r²SCAN+rVV10 run on NaAg2YCl6 (space group R3) finished: avg. Bader vol. (Na) = 8.9 Å³, avg. Bader vol. (Ag) = 20.1 Å³, avg. Bader vol. (Y) = 13.9 Å³, avg. Bader vol. (Cl) = 30.5 Å³
r²SCAN+rVV10 run on Cs3CaCe2S6 (space group C2/m) finished: avg. Bader vol. (Cs) = 36.4 Å³, avg. Bader vol. (Ca) = 13.9 Å³, avg. Bader vol. (Ce) = 19.5 Å³, avg. Bader vol. (S) = 33.5 Å³
r²SCAN+rVV10 run on Y3Te2Se (space group I4/mmm) finished: avg. Bader vol. (Y) = 17.1 Å³, avg. Bader vol. (Te) = 39.5 Å³, avg. Bader vol. (Se) = 33.5 Å³
r²SCAN run on BaHg4F12 (space group Im-3m) finished: avg. Bader vol. (Ba) = 22.6 Å³, avg. Bader vol. (Hg) = 17.5 Å³, avg. Bader vol. (F) = 15.4 Å³
r²SCAN+U run on ZnVP2O7 (space group P-1) finished: avg. Bader vol. (Zn) = 10.3 Å³, avg. Bader vol. (V) = 10.7 Å³, avg. Bader vol. (P) = 2.7 Å³, avg. Bader vol. (O) = 13.7 Å³
r²SCAN+rVV10 run on SrCa2GaN (space group P4/mmm) finished: avg. Bader vol. (Sr) = 20.3 Å³, avg. Bader vol. (Ca) = 15.5 Å³, avg. Bader vol. (Ga) = 50.0 Å³, avg. Bader vol. (N) = 20.8 Å³
r²SCAN+rVV10 run on Cs2TlCaCl5 (space group P4/mmm) finished: avg. Bader vol. (Cs) = 38.5 Å³, avg. Bader vol. (Tl) = 39.2 Å³, avg. Bader vol. (Ca) = 12.2 Å³, avg. Bader vol. (Cl) = 35.8 Å³
r²SCAN+rVV10 run on NiCrSe2 (space group P21/c) finished: avg. Bader vol. (Ni) = 11.9 Å³, avg. Bader vol. (Cr) = 10.9 Å³, avg. Bader vol. (Se) = 26.5 Å³
r²SCAN+rVV10 run on BaSn6Te8 (space group P-3) finished: avg. Bader vol. (Ba) = 32.0 Å³, avg. Bader vol. (Sn) = 25.3 Å³, avg. Bader vol. (Te) = 40.4 Å³
r²SCAN run on BaRh3Ga2 (space group P6/mmm) finished: avg. Bader vol. (Ba) = 23.5 Å³, avg. Bader vol. (Rh) = 19.9 Å³, avg. Bader vol. (Ga) = 13.3 Å³
r²SCAN+rVV10 run on Tl3Bi2Cl6F3 (space group P321) finished: avg. Bader vol. (Tl) = 31.7 Å³, avg. Bader vol. (Bi) = 19.7 Å³, avg. Bader vol. (Cl) = 29.9 Å³, avg. Bader vol. (F) = 17.1 Å³
r²SCAN+rVV10 run on RbCmTe4 (space group P4/nbm) finished: avg. Bader vol. (Rb) = 29.8 Å³, ⟨V_Bader⟩(Cm) = 21.5 Å³, avg. Bader vol. (Te) = 40.7 Å³
r²SCAN+rVV10 run on K3LiHf2Te6 (space group C2/m) finished: avg. Bader vol. (K) = 22.0 Å³, avg. Bader vol. (Li) = 4.3 Å³, avg. Bader vol. (Hf) = 15.2 Å³, avg. Bader vol. (Te) = 47.0 Å³
r²SCAN run on CaMg4Ag2 (space group Cmmm) finished: avg. Bader vol. (Ca) = 16.2 Å³, avg. Bader vol. (Mg) = 14.6 Å³, avg. Bader vol. (Ag) = 43.7 Å³
r²SCAN run on CaInIrO6 (space group P-31c) finished: avg. Bader vol. (Ca) = 12.3 Å³, avg. Bader vol. (In) = 12.0 Å³, avg. Bader vol. (Ir) = 10.1 Å³, avg. Bader vol. (O) = 14.3 Å³
r²SCAN run on AgGe2AsS6 (space group C2/c) finished: avg. Bader vol. (Ag) = 19.6 Å³, avg. Bader vol. (Ge) = 13.2 Å³, avg. Bader vol. (As) = 20.1 Å³, avg. Bader vol. (S) = 26.3 Å³
r²SCAN run on BaCaSc2F10 (space group I4/mmm) finished: avg. Bader vol. (Ba) = 22.5 Å³, avg. Bader vol. (Ca) = 10.9 Å³, avg. Bader vol. (Sc) = 8.0 Å³, avg. Bader vol. (F) = 12.3 Å³
r²SCAN run on MgZrNi2 (space group P4/mmm) finished: avg. Bader vol. (Mg) = 6.0 Å³, avg. Bader vol. (Zr) = 13.7 Å³, avg. Bader vol. (Ni) = 21.1 Å³
r²SCAN run on CaPd2Al3 (space group P6/mmm) finished: avg. Bader vol. (Ca) = 13.6 Å³, avg. Bader vol. (Pd) = 28.7 Å³, avg. Bader vol. (Al) = 12.1 Å³
r²SCAN run on Ni2PdPt8 (space group C2/m) finished: avg. Bader vol. (Ni) = 9.8 Å³, avg. Bader vol. (Pd) = 13.7 Å³, avg. Bader vol. (Pt) = 15.9 Å³
r²SCAN run on Rb4NaF6 (space group R-3c) finished: avg. Bader vol. (Rb) = 25.3 Å³, avg. Bader vol. (Na) = 7.8 Å³, avg. Bader vol. (F) = 17.2 Å³
r²SCAN+rVV10 run on Pd2S3 (space group Pmmn) finished: avg. Bader vol. (Pd) = 17.0 Å³, avg. Bader vol. (S) = 23.4 Å³
r²SCAN run on HfTi2MnCo8 (space group R3m) finished: avg. Bader vol. (Hf) = 13.1 Å³, avg. Bader vol. (Ti) = 10.3 Å³, avg. Bader vol. (Mn) = 12.5 Å³, avg. Bader vol. (Co) = 13.2 Å³
r²SCAN+rVV10 run on Pb4HgBr8 (space group C2/m) finished: avg. Bader vol. (Pb) = 25.7 Å³, avg. Bader vol. (Hg) = 44.6 Å³, avg. Bader vol. (Br) = 37.7 Å³